formula, space group, system, functional, result
AlAs, P42/mnm, -, PET-OMat-S (machine-learned potential), lowest optical phonon frequency at Γ (imaginary shown as negative) 32.05 1/cm
cubic Ta2WIr, "Fm-3m, No. 225", -, HSE06, lowest optical phonon frequency at Γ (imaginary shown as negative) 141.2 1/cm
tetragonal PbSe2, "I4/mcm, No. 140", under biaxial strain of +0.75% in the (001) plane, LDA, lowest optical phonon frequency at Γ (imaginary shown as negative) -49.52 1/cm
Ca4Bi2O, I4/mmm, +1.5% shear strain between [100] and [001], r²SCAN+D3(BJ)-ATM, lowest optical phonon frequency at Γ (imaginary shown as negative) 62.73 1/cm; direction-averaged optical dielectric constant 8.704; zero-frequency electronic refractive index (directional average) 2.950
orthorhombic Mg2Zn2STe3, "Pmm2, No. 25", -, r2SCAN, lowest optical phonon frequency at Γ (imaginary shown as negative) 49.08 1/cm; direction-averaged optical dielectric constant 5.971; zero-frequency electronic refractive index (directional average) 2.444
tetragonal SrAgSeCl, "P4/nmm, No. 129", -, PET-OMAD-S (machine-learned potential), lowest optical phonon frequency at Γ (imaginary shown as negative) 41.14 1/cm
hexagonal Ti4GaSn, "P-6m2, No. 187", -, PET-MAD-S 1.6 (machine-learned potential), lowest optical phonon frequency at Γ (imaginary shown as negative) 77.75 1/cm
tetragonal LaNiGeN, "P4/nmm, No. 129", -, PBEsol, lowest optical phonon frequency at Γ (imaginary shown as negative) 99.01 1/cm
orthorhombic FeRu3Ga12, "Amm2, No. 38", under biaxial strain of +3.6% in the (001) plane, HSE06, lowest optical phonon frequency at Γ (imaginary shown as negative) 63.78 1/cm
NiCuAl, Amm2, on the lattice of NiCuGa, PBEsol, lowest optical phonon frequency at Γ (imaginary shown as negative) 83.64 1/cm
rhombohedral Pb4CdSTe4, "R3m, No. 160", strained +1.2% in shear between [11-20] and [1-100], PBEsol, lowest optical phonon frequency at Γ (imaginary shown as negative) 32.71 1/cm
tetragonal AgCuHgSnS4, "I-4, No. 82", under biaxial strain of +1% in the (100) plane, MACE-MPA-0 (machine-learned potential), lowest optical phonon frequency at Γ (imaginary shown as negative) 34.97 1/cm